Computed values

Q: What does r²SCAN+SOC give for the scandium platinum fluoride ScPtF6 (P-1)?
A: The cell volume V (8 atoms) is 111.6 Å³.

Task: estimate the PBE result for the Ir-Ga compound IrGa3 (P42/mnm).
Answer: unit cell volume (16 atoms) 292.3 Å³ and volume per atom 18.27 Å³